Q: What does HSE06 give for wolframite-type GaNbO₄?
A: The calculated band gap Eg is 4.75 eV.

Q: What does r²SCAN+U give for Ag₅Cu₂F₁₂ (No. 8)?
A: The density of states at the Fermi level is 0.25 per eV per atom.

Q: What does r2SCAN give for PdCuAu₂ (No. 123)?
A: The unscreened plasma frequency is 7.07 eV, the square root of the mean-square Fermi velocity is 9.97 ×10⁵ m/s, the ρ0 × λ is 10.2 ×10⁻¹⁶ Ω m², the min. plasma freq. is 6.65 eV, the maximum plasma frequency is 7.27 eV and the product of bulk resistivity and mean free path (ρ0λ) along the optimal axis is 9.95 ×10⁻¹⁶ Ω m².

Task: estimate the r2SCAN result for perovskite LaZrO₂N (300 K).
Answer: third- to second-order force ratio F3/F2 in percent at classical thermal displacements 13, four-phonon percentage of the total scattering rate of heat-carrying phonons 11 and wave-like tunneling share of κL in percent 17

Q: What does HSE06 + SOC give for electrons in BaAsS3 (P21/c)?
A: The thermopower at 900 K for a doping level of 1e+18 cm⁻³ is -763 μV/K, the thermopower at 900 K for a doping level of 1e+19 cm⁻³ is -565 μV/K, the thermopower at 900 K for a doping level of 1e+20 cm⁻³ is -366 μV/K and the thermopower at 900 K for a doping level of 1e+21 cm⁻³ is -162 μV/K.

Q: What does r2SCAN give for L12 YTl₃?
A: The N(EF) including spin-orbit coupling is 0.60 per eV per atom.

Task: estimate the r2SCAN result for CaIrIn₅ (No. 123).
Answer: Ir–In nearest-neighbor distance 2.77 angstrom, NN In–In separation 2.97 angstrom and Ca–In nearest-neighbor distance 3.25 angstrom

Task: estimate the r2SCAN result for Ni₆Zn₅Al (No. 10).
Answer: Re εr at 633 nm wavelength -8.8 and imaginary part of the dielectric function at 633 nm 14

Q: What does HSE06 give for Li₃Cd₂PtO₆ (No. 12)?
A: The calculated band gap Eg is 0.00 eV.

Q: What does r2SCAN give for Ba₇Sr₂ (No. 189)?
A: The Ba–Sr nearest-neighbor distance is 4.20 angstrom and the NN Ba–Ba separation is 4.32 angstrom.

Task: estimate the r²SCAN+rVV10 result for In₃Se (No. 74).
Answer: CIELAB lightness 81, a* 0.00, b* value 0.00 and metric chroma C*ab 0.00

Q: What does r²SCAN+rVV10 give for a W(110)/ζ-Fe2N-type W₂C(111) stack?
A: The work of separation is 4.76 J/m², the metal–substrate work of adhesion Wa (not exceeding 2σ_metal) is 4.76 J/m², the equilibrium contact angle is 78 deg and the interface distance d_int is 1.63 angstrom.

Q: What does ωB97X give for Ba₂EuSb₂ (No. 164)?
A: The total magnetic moment per atom is 1.40 μB/atom.

Task: estimate the r²SCAN+rVV10 result for HgZn4Se5 (R3m).
Answer: incompressibility 64 GPa

Task: estimate the HSE06 result for HfZr₄Cu (No. 123) (remark: without LO-TO splitting).
Answer: ω_max(Γ) 192 cm-1

Task: estimate the HSE06 result for Zr₄Pd₄LiAg₃ (No. 44).
Answer: DOS within ~0.4 eV of EF 0.339 states/eV per atom